r2SCAN gives Rh$_5$Y$_2$B$_4$ (Fmmm) a mean Bader charge (Y) of 1.78 e, a mean Bader charge (Rh) of -0.60 e and a mean Bader charge (B) of -0.14 e.
r2SCAN gives VRu6Ga5 (Immm) a mean Bader charge (V) of 1.25 e, a mean Bader charge (Ru) of -0.63 e and a mean Bader charge (Ga) of 0.51 e.
r2SCAN predicts that In$_2$Mg (P2/m) has a mean Bader charge (Mg) of 1.42 e and a mean Bader charge (In) of -0.71 e.
r2SCAN gives Bi$_2$Co$_2$Hf$_7$ (Imm2) a mean Bader charge (Hf) of 1.04 e, a mean Bader charge (Co) of -2.24 e and a mean Bader charge (Bi) of -1.39 e.
r2SCAN gives Cu$_4$Sr$_2$GeSb$_3$ (P$\bar{4}$m2) a mean Bader charge (Sr) of 1.41 e, a mean Bader charge (Cu) of -0.14 e, a mean Bader charge (Ge) of -0.33 e and a mean Bader charge (Sb) of -0.64 e.
r2SCAN+rVV10 predicts that BiBa$_4$P$_2$ (I$\bar{4}$2d) has a mean Bader charge (Ba) of 1.26 e, a mean Bader charge (Bi) of -1.52 e and a mean Bader charge (P) of -1.76 e.
r2SCAN gives GaPt$_2$Mg$_3$Y$_3$ (P$\bar{6}$2m) a mean Bader charge (Y) of 1.63 e, a mean Bader charge (Mg) of 1.40 e, a mean Bader charge (Pt) of -3.01 e and a mean Bader charge (Ga) of -3.08 e.
r2SCAN gives Pd$_6$Sr$_3$Sb$_5$ (Pmmn) a mean Bader charge (Sr) of 1.41 e, a mean Bader charge (Pd) of -0.56 e and a mean Bader charge (Sb) of -0.18 e.
r2SCAN predicts that In$_2$Sc$_4$O$_9$ (P$\bar{3}$c1) has a mean Bader charge (Sc) of 2.10 e, a mean Bader charge (In) of 1.95 e and a mean Bader charge (O) of -1.37 e.
r2SCAN predicts that AcZn2VN4 (I-42m) has a mean Bader charge (Zn) of 1.06 e, a mean Bader charge (Ac) of 2.09 e, a mean Bader charge (V) of 1.97 e and a mean Bader charge (N) of -1.55 e.
r2SCAN gives AuAgScY (F$\bar{4}$3m) a mean Bader charge (Y) of 1.70 e, a mean Bader charge (Sc) of 1.57 e, a mean Bader charge (Ag) of -1.29 e and a mean Bader charge (Au) of -1.98 e.
r2SCAN+rVV10 gives Nb$_3$SeI$_4$Br$_3$ (P3m1) a mean Bader charge (Nb) of 1.39 e, a mean Bader charge (Se) of -0.72 e, a mean Bader charge (I) of -0.47 e and a mean Bader charge (Br) of -0.52 e.
r2SCAN gives ordered Ba$_{0.75}$Sr$_{0.25}$Mg$_2$ (R3m) a mean Bader charge (Ba) of 0.92 e, a mean Bader charge (Sr) of 1.20 e and a mean Bader charge (Mg) of -0.50 e.
r2SCAN gives Zn$_3$Cu$_2$Mg$_4$ (C2/m) a mean Bader charge (Mg) of 1.47 e, a mean Bader charge (Cu) of -1.54 e and a mean Bader charge (Zn) of -0.94 e.
r2SCAN predicts that Zn$_2$Rh$_3$Mn (Cmmm) has a mean Bader charge (Mn) of 0.86 e, a mean Bader charge (Rh) of -0.58 e and a mean Bader charge (Zn) of 0.43 e.
r2SCAN+rVV10 predicts that NaLiNbCl6 (P-31c) has a mean Bader charge (Na) of 0.89 e, a mean Bader charge (Li) of 0.91 e, a mean Bader charge (Nb) of 2.22 e and a mean Bader charge (Cl) of -0.67 e.
r2SCAN predicts that ZnYCa$_2$ (P4mm) has a mean Bader charge (Ca) of 1.00 e, a mean Bader charge (Y) of 0.20 e and a mean Bader charge (Zn) of -2.20 e.
r2SCAN predicts that Cu$_2$LiSe$_2$ (P$\bar{3}$m1) has a mean Bader charge (Li) of 0.90 e, a mean Bader charge (Cu) of 0.44 e and a mean Bader charge (Se) of -0.89 e.
r2SCAN predicts that EuPaIr2 (Pmmn) has a mean Bader charge (Eu) of 1.24 e, a mean Bader charge (Pa) of 1.64 e and a mean Bader charge (Ir) of -1.44 e.
r2SCAN gives KTb₂CuS₄ (Cmcm, orthorhombic) a mean Bader charge (K) of 0.83 e, a mean Bader charge (Tb) of 1.94 e, a mean Bader charge (Cu) of 0.44 e and a mean Bader charge (S) of -1.29 e.
r2SCAN gives LaRh3Si2 (P6/mmm) a mean Bader charge (La) of 1.62 e, a mean Bader charge (Rh) of -0.88 e and a mean Bader charge (Si) of 0.51 e.
r2SCAN predicts that Sc$_3$CS$_2$ (C2/m) has a mean Bader charge (Sc) of 1.72 e, a mean Bader charge (C) of -2.24 e and a mean Bader charge (S) of -1.47 e.
r2SCAN predicts that ThCeSr$_2$N$_4$ (P2/m) has a mean Bader charge (Sr) of 1.44 e, a mean Bader charge (Ce) of 1.99 e, a mean Bader charge (Th) of 2.34 e and a mean Bader charge (N) of -1.80 e.
r2SCAN+rVV10 gives C$_{13}$H$_{32}$Br$_2$N$_2$O$_2$ (P1) a mean Bader charge (C) of 0.14 e, a mean Bader charge (H) of 0.13 e, a mean Bader charge (O) of -1.25 e, a mean Bader charge (N) of -1.01 e and a mean Bader charge (Br) of -0.75 e.